Computed values

Ge(As) in As4Fe in C2221 (8c site (0.22, 0.48, 0.7)) was studied in r2SCAN with HSE06 band edges, where its (0/−1) level relative to the valence band maximum equals 0.02 eV and its (0/−1) level's depth below the conduction band minimum equals 1.48 eV.
Within r2SCAN, B3O9RbSr4 in Ama2 is found to have a number of electrons in occupied 4p states per Rb atom of 5.9, a rubidium 4p band centre (filled states only, valence band top at zero) of -9.83 eV, a number of electrons in occupied 2p states per B atom of 1.1, a boron 2p band centre (filled states only, valence band top at zero) of -3.88 eV, a number of electrons in occupied 2p states per O atom of 5.1 and an oxygen 2p band centre (filled states only, valence band top at zero) of -2.25 eV.
Ca2O8Zr3 in C2/m was studied in PBEsol, where its ε_s equals 17.1.
Within r2SCAN, O3ScY in Imma (remark: has imaginary modes; without LO-TO splitting) is found to have a highest Γ-point phonon frequency of 704 cm^-1.
Within r2SCAN+rVV10 shifted to the HSE06 gap, AgCl8PbSr2 in P-1 is found to have a zero-frequency electronic refractive index of 1.98, an electronic contribution to the dielectric constant of 3.91, an optical constant n at 589 nm of 2.20, a long-wavelength Δn of 0.238, a birefringence at a wavelength of 589 nm of 0.631 and a direct optical absorption onset E_onset at 1 μm⁻¹ of 1.59 eV.
MgIn2O4 in P4122 was studied in r2SCAN, where its ordinary index of refraction n_o (E ⊥ c) equals 2.005 and its refractive index for light polarized along the c axis equals 2.002.
AgAl2Zn in R-3m was studied in r2SCAN, where its temperature coefficient of resistivity at room temperature equals 0.37 % per K, its electrical resistivity at 77 K equals 1.2 μΩ-cm, its 8 nm wire resistivity at room temperature along the best of three axes equals 15 μΩ-cm, its current-weighted MFP at room temperature equals 14 nm, its Drude relaxation time at room temperature equals 11 fs and its κ_el at room temperature from the Wiedemann–Franz relation equals 92 W/(m·K).
Within r2SCAN+rVV10, CrHfSe4 in P2/m is found to have a modulus of rigidity of 20.5 GPa, an elastic modulus (E) of 52.6 GPa, a Poisson's ratio of 0.28, a ρ_calc of 6.68 g/cm^3, a bulk modulus under hydrostatic loading of 36.9 GPa and an A_U of 2.2.
Within r2SCAN with HSE06 band edges, Sn(Mg) in stannite-type Cu2MgS4Sn (defect formation energy minimized over growth conditions) (remark: further charges may be stable) is found to have a formation energy at the VBM for charge state +2 of -0.33 eV, a formation energy at the VBM for charge state +1 of 0.25 eV and a formation energy at the VBM for charge state 0 of 1.09 eV.
Within HISS, C6H16O14 in P-1 ((001)-plane biaxial strain: -1%) is found to have a theoretical minimum vertical band gap of 8.079 eV and a hole conductivity effective mass (directional harmonic mean) of 1.653 m0.
Within r2SCAN, InLiPdZr in F-43m is found to have a lattice parameter along the a axis of 6.510 Å.
P-3m1 Ta2C(01-11) on P4/mmm NbIr(101) was studied in r2SCAN+rVV10, where its work per unit area to separate the interface into two free surfaces equals 4.38 J/m², its d_min (film–substrate) equals 2.27 Å and its work function of Ta2C minus that of NbIr equals 0.218 eV.
Within r2SCAN, AgIn5Ga4 in P4/mmm is found to have a spectral extent of optical hyperbolicity of 0.00 eV and an average imaginary part of the interband relative permittivity (800–2500 nm) of 76.
Within r2SCAN+rVV10, Ca2CdBiSb in Cmc21 is found to have a VB1–VB2 splitting of 0.13 eV.
Within r2SCAN+rVV10, MgP2Sr2 in Cmc21 is found to have an average volume per atom of 26.6 Å3/atom.
ZrPtNi4 in F-43m (at 7.5 GPa) was studied in EAM (force field), where its average volume per atom equals 12.2 Å3/atom.
BiPSr3 in P21/c was studied in r2SCAN+rVV10 shifted to the HSE06 gap, where its zero-frequency electronic refractive index equals 3.01, its electronic contribution to the dielectric constant equals 9.06, its optical constant n at 589 nm equals 3.38, its long-wavelength Δn equals 0.058, its birefringence at a wavelength of 589 nm equals 0.559 and its direct optical absorption onset E_onset at 1 μm⁻¹ equals 1.27 eV.
the CuMnSb2 (10-10) surface in P-3m1 was studied in r2SCAN, where its work function Φ equals 4.59 eV.
Within r2SCAN+SOC, MgMn2Te4 in Fd-3m is found to have a μ₀M_spin of 0.47 T.
Within r2SCAN+rVV10, GaS in P-6m2 is found to have a one-dimensional r.m.s. amplitude of vibration of gallium atoms at 0 K of 0.045 Å and a one-dimensional r.m.s. amplitude of vibration of sulfur atoms at 0 K of 0.051 Å.
ReTa2W2 in I4mm was studied in HSE06, where its formation energy equals -0.25 eV/atom.
AuO3Y in P21/m (at a temperature of 300 K) was studied in r2SCAN, where its median mean free path (MFP) of heat-conducting phonons equals 45 nm, its median v_g (heat carriers) equals 2.8 km s⁻¹ and its τ_median of heat-conducting phonons equals 16 ps.
Within v2-sregTM, K2NiF4-type CdCl4Rb2 is found to have a theoretical band-gap energy of 3.60 eV.
Fe5SiSb2 in I4/mcm was studied in r2SCAN (remark: the magnetic order is undecided), where its magnetization M equals 0.00 μB per atom.